First-principles data

PBEsol gives Rb₆Te₂SeS in No. 143 a cell volume V of 398.5 Å³ and a number of atoms in the cell of 10.
PBEsol predicts that PuFe2Si2 in I4/mmm (remark: not the ground state) has a cell volume V (Z = 2) of 143.9 Å³ and a volume per atom of 14.39 Å³.
PBEsol gives In₂PAs in No. 166 a cell volume V (hexagonal axes, 24 atoms) of 649.6 Å³ and a volume per atom of 27.07 Å³.
SevenNet-l3i5 (machine-learned potential) gives BaIrF₆ in No. 166 a cell volume V (hexagonal axes) of 372.4 Å³ and a number of atoms in the cell of 24.
PET-MAD-S 1.6 (machine-learned potential) predicts that In₂GaP₂As in No. 8 has a cell volume V of 295.5 Å³ and a number of atoms in the cell of 12.
r²SCAN+D3(BJ)-ATM+SOC gives Ta₅NbSi₂ in No. 115 a cell volume V of 131.3 Å³ and a number of formula units Z of 1.
PET-OMAD-S+D3(BJ) (machine-learned potential) predicts that In3GaSb4Se4Te8 in Pm has a cell volume V of 533.7 Å³, a number of formula units Z of 1 and a volume per atom of 26.69 Å³.
PBEsol gives Ba₂FeCoO₆ in No. 225 a cell volume V of 473.6 Å³ and a number of formula units Z of 4.